[DD-r2SCANH] LiSmTe2 (R-3m) (remark: 4f levels left out): excess of the smallest direct bandgap over the fundamental bandgap at the DD-r2SCANH level = 1.21 eV
[DD-r2SCANH with spin-orbit coupling] As2Cs2O16SnTiW2 (P3): excess of the smallest direct bandgap over the fundamental bandgap at the DD-r2SCANH level = 0.00 eV
[DD-r2SCANH with spin-orbit coupling] Ge3Mg2O8 (C2/m): excess of the smallest direct bandgap over the fundamental bandgap at the DD-r2SCANH level = 0.26 eV
[DD-r2SCANH with spin-orbit coupling] O8SnTi3 (Immm): excess of the smallest direct bandgap over the fundamental bandgap at the DD-r2SCANH level = 0.00 eV
[DD-r2SCANH with spin-orbit coupling] KTlSe (P3m1): excess of the smallest direct bandgap over the fundamental bandgap at the DD-r2SCANH level = 0.12 eV